Computed values

According to PET-MAD-S 1.6 (machine-learned potential), ScHf5 (P-62m, hexagonal) has a conventional cell volume of 136.4 Å³ and a number of formula units Z of 1. At the r²SCAN+rVV10 level, Bi2TeI (R-3m, rhombohedral) shows a conventional cell volume (hexagonal axes) of 907.7 Å³, a number of atoms in the cell of 24 and a volume per atom of 37.82 Å³. According to MS2, ThRhAs (F-43m, cubic) has a conventional cell volume (12 atoms) of 267.0 Å³. At the DFT-PBEsol level, ZnGa2SnAs4 (I-42m, tetragonal) shows a conventional cell volume of 381.2 Å³ and a number of atoms in the cell of 16. At the DFT-r2SCAN level, MgNi3Rh3P4 (P-6m2) shows a conventional cell volume (11 atoms) of 140.4 Å³. According to DFT-r2SCAN, Ti4GaSn (P-6m2, hexagonal) has a conventional cell volume of 103.1 Å³ and a number of formula units Z of 1. According to DFT-r2SCAN, K2MgPbI6 (Fm-3m) has a conventional cell volume of 1781 Å³, a number of formula units Z of 4 and a volume per atom of 44.52 Å³. At the DFT-r2SCAN level, Tl2BaP4O12 (I-4, tetragonal) shows a conventional cell volume (Z = 2) of 625.9 Å³ and a volume per atom of 16.47 Å³. According to DFT-PBEsol, KLi2IrH6 (P-3m1, trigonal) has a conventional cell volume (Z = 1) of 130.5 Å³. At the DFT-r2SCAN level, Ti2IrGa3 (P63/mmc) shows a conventional cell volume (12 atoms) of 185.4 Å³ and a volume per atom of 15.45 Å³. According to r²SCAN+U, NiFe2O4 (C2/m) has a conventional cell volume of 1013 Å³ and a number of atoms in the cell of 98. According to r²SCAN-L, rock salt ScN has a conventional cell volume of 91.02 Å³ and a number of formula units Z of 4.